Crystal  Symmetry  System  Method  Remark  Result  observed
cubic barium lead uranium oxide Ba$_2$PbUO$_6$  Fm-3m  -  r2SCAN shifted to the HSE06 gap  -  direct absorption at 589 nm 0.00 per μm; efficiency of an ideal solar cell 0.5 μm thick by direct absorption 0.8 %  -
monoclinic intermetallic BaSr$_4$Pt  C2/c  -  r2SCAN  -  energy above hull 18 meV/atom; cohesive energy 2.87 eV/atom; density 3.83 g/cm³; formation energy with spin-orbit coupling -0.359 eV/atom  -
Ca3MnP3  Imm2  -  r2SCAN  -  mean Bader basin volume (Ca) 14.4 Å³; mean Bader basin volume (Mn) 12.9 Å³; mean Bader basin volume (P) 35.3 Å³  -
defect stannite ZnIn$_2$Se$_4$  -  -  r2SCAN+rVV10 and r2SCAN  -  electron Frohlich coupling 0.448; electron polaron binding 11 meV; electron polaron mass 0.15 m_e; hole Frohlich coupling 0.912; hole polaron binding 22 meV; hole polaron mass 0.73 m_e  -
tetragonal hafnium sulfide HfS  I4$_1$md  -  r2SCAN  may be too low, without LO-TO splitting  highest phonon frequency 367 cm-1  -
orthorhombic intermetallic Zr$_6$NbIr$_5$  Cmmm  -  r2SCAN  -  electrons per atom (filled shells, Zr 4d) 3.0; band centre from the Fermi level (filled shells, Zr 4d) -3.02 eV; electrons per atom (filled shells, Nb 4d) 4.6; band centre from the Fermi level (filled shells, Nb 4d) -1.46 eV; electrons per atom (filled shells, Ir 5d) 8.0; band centre from the Fermi level (filled shells, Ir 5d) -3.42 eV  -
Ca3Al2Si4  C2/m  -  r2SCAN  -  volume 21 Å³ per atom  -
PtZnSn  F-43m  -  r2SCAN  -  interband ε2 (0.5 eV) 31; interband ε2 (0.75 eV) 33; interband ε2 (1 eV) 23; interband ε2 (1.25 eV) 14; interband ε2 (1.5 eV) 6.9; interband ε2 (2 eV) 3.3  -
orthorhombic PtGeSe  Pca2$_1$  -  r2SCAN with spin–orbit coupling  The undoped crystal's own electrons and holes change the coefficient by 10 μV/K or more up to 10¹⁸ per cm³ at 600 K and up to 10¹⁹ at 900 K, and the second set's often at heavier doping and lower temperature too. Those values, of which some even have their sign reversed, hang on the gap, and on giving electrons and holes the same relaxation time. r2SCAN usually makes a gap too narrow. HSE06 gives these bands a gap of 0.86 eV  undoped Seebeck coefficient with scattering by density of states (300 K) -751 μV/K; undoped Seebeck coefficient with scattering by density of states (600 K) -449 μV/K; undoped Seebeck coefficient with scattering by density of states (900 K) -312 μV/K  -
monoclinic manganese vanadium oxide MnV$_2$O$_6$  C2/c  -  r2SCAN+U  -  rms displacement at 298 K (O, a) 0.119 Å; rms displacement at 298 K (O, b) 0.157 Å; rms displacement at 298 K (O, c) 0.122 Å  -
Na3Ag2AuF6  C2/m  -0.8% biaxial strain in the (001) plane  r2SCAN  -  lowest optical phonon at the zone centre (negative if imaginary) 47.70 cm⁻¹; mean electronic relative permittivity 3.255; long-wavelength refractive index (mean over directions) 1.804  -
monoclinic Na$_2$Cr(CO$_3$)(PO$_4$)  P2$_1$/m  -  r2SCAN+U  -  quadrupole coupling size (Cr) 1.57 MHz; highest NQR line (Cr) 0.792 MHz; field gradient Vzz (C) 2.88 ×10²¹ V/m²; field gradient's asymmetry (C) 0.42; field gradient Vzz (P) -1.08 ×10²¹ V/m²; field gradient's asymmetry (P) 0.35  -
tetragonal intermetallic W$_2$CrRh$_9$  P4/mmm  -  r2SCAN  -  computed band gap 0.0 eV  -
monoclinic MnSe$_3$O$_9$  Cc  -  r2SCAN+U  -  volume 16 Å³ per atom  -
trigonal calcium zirconium ruthenium oxide CaZrRuO$_6$  P-31c  at 300 K  r2SCAN  -  median free path (heat carriers) 26 nm; median speed (heat carriers) 2.9 km/s; median lifetime (heat carriers) 13 ps  -
rhombohedral SbN$_9$  R-3  at 2 GPa  GW (G0W0 from HSE06)  -  computed band gap 4.8 eV  -
tetragonal intermetallic Ta$_4$FeRu$_3$  I4/mmm  -  r2SCAN  -  colour CIELAB (L*) 77; colour CIELAB (a*) -1; colour CIELAB (b*) -2; colour CIELAB (C*) 2  -
monoclinic strontium bismuth arsenide Sr$_6$Bi$_3$As  P2$_1$/c  -  r2SCAN+rVV10  -  field gradient Vzz (As) 4.26 ×10²¹ V/m²; field gradient's asymmetry (As) 0.83; quadrupole coupling size (As) 32.0 MHz; highest NQR line (As) 17.8 MHz  -
In contact on ZnO(0001)  -  -  r2SCAN with HSE06 band edges  this method failed its lab check  electron barrier -0.24 eV; hole barrier 2.74 eV  In on ZnO: Schottky barrier for electrons = 0.3 eV (300 K, n-type)
Cu$_{0.75}$Ni$_{0.25}$Nb$_2$O$_6$  Pbcn  substitutionally disordered alloy  r2SCAN+U  -  mean sizes of spin moments in atomic spheres (Cu) 0.70 μB; mean sizes of spin moments in atomic spheres (Ni) 1.70 μB  -
Ba2ZnNpO6  Fm-3m  -  r2SCAN+U  -  highest vibration at Γ, without the longitudinal shift 727 cm⁻¹; share of the strongest infrared line in the strength of all 52 %; strength of the strongest infrared line 4023 km/mol per formula unit; strength per volume of all the infrared lines 52.96 km/mol per Å³; frequency of the strongest infrared line 552 cm⁻¹  -
tetragonal Sb$_2$O(SO$_4$)$_2$  P4$_1$2$_1$2  -  r2SCAN+rVV10  -  bulk modulus 31 GPa  -
rhombohedral ordered Cd$_{0.5}$Zn$_{0.5}$Se  R3m  -1% biaxial strain in the (0001) plane  r2SCAN  -  volume 25 Å³ per atom  -
Sn3S2Se4  -  sheet  r2SCAN+D3(BJ)  -  hole mass (harmonic mean over directions) 0.413 m_e  -